Simulation summary

CrO9P3 (No. 188) | r2SCAN+U | gap slope with pressure 59.4 meV/GPa | theoretical gap slope with log volume -3.53 eV | log moment slope with log volume 0.00 | hydrostatic bulk modulus 59.5 GPa
Mo3O10Rb2 (No. 15) | r2SCANh | net moment 0.00 μB/atom